Computed values

The (0 1 0) surface of gasparite-(La) (lanthanum orthoarsenate) (terminated by half a plane of O, with O beneath) was studied in r2SCAN, where its occupied surface-state level above the bulk VBM equals 0.20 eV and its average surface stress (f_xx + f_yy)/2 (positive in tension) equals 1.5 N/m.
Within r2SCAN shifted to the HSE06 gap, monoclinic ZnCrO4 (zinc chromate(VI)) in P21/c is found to have a direct absorption edge (α = 1 μm⁻¹) of 3.70 eV, a theoretical absorption threshold measured from the band-gap energy of 0.11 eV, a direct absorption edge (α = 10 μm⁻¹) of 3.90 eV, a coefficient of direct absorption for 589 nm light of 0.00 per μm and a η_max of an ideal 0.5 μm thick solar cell (direct transitions only) of 0.6 %.
monoclinic Al2 Cl8 Eu1 in P2/c was studied in r2SCAN+rVV10, where its C46 equals 0.1 GPa.
CeAuZn in Pnma was studied in r2SCAN, where its B_0 equals 73 GPa.